Computed values

## Nb₂MoNi [P4/mmm]
MACE-MPA-0 (machine-learned potential) results
remark: without LO-TO splitting
highest zone-center phonon frequency: 199 cm-1

## hexagonal WC (101̄0) on a rhombohedral BaNiF₆ (112̄0) substrate
r²SCAN+rVV10 results
remark: this method failed a lab check: work of separation
work of separation: 0.853 J/m²